DFT-HSE06 run on C₆H₄AgN₅ (P1̄) finished: theoretical band gap of the monolayer = 4.23 eV
r2SCAN+rVV10 run on C14H14N2Na2O5 (Pc) finished: theoretical band gap of the monolayer = 2.75 eV
r2SCAN+rVV10 run on Nb3ReSe8 (Cm) finished: theoretical band gap of the monolayer = 0.27 eV, theoretical lowest spin-allowed direct gap of the isolated layer = 0.47 eV, theoretical SOC-included band gap E_g of the monolayer = 0.22 eV